{"formula": "Pt5HgP", "sg": "P4/mmm", "xc": "DFT (r2SCAN)", "plasma frequency [eV]": 4.40, "rms electron group velocity at EF [×10⁵ m/s]": 5.42, "figure of merit ρ0λ [×10⁻¹⁶ Ω m²]": 15.7, "smallest principal plasma frequency [eV]": 3.95, "largest intraband plasma frequency [eV]": 4.60, "ρ0λ along the best axis [×10⁻¹⁶ Ω m²]": 15.0}
{"formula": "ordered Sn0.375Si0.625", "sg": "#121", "xc": "SevenNet-0 (machine-learned potential)", "volume per atom [Å^3/atom]": 25.3}
{"formula": "Sr3Al2Ge4", "sg": "C2/m", "xc": "HSE06+SOC", "Seebeck coefficient at zero doping and T = 300 K [μV/K]": 2, "Seebeck coefficient at zero doping and T = 600 K [μV/K]": -7, "Seebeck coefficient at zero doping and T = 900 K [μV/K]": -16}
{"formula": "barium hafnium nitride (BaHfN2)", "sg": "#129", "xc": "r²SCAN+SOC", "undoped Seebeck coefficient α at 900 K (scattering rate ∝ DOS) [μV/K]": -832}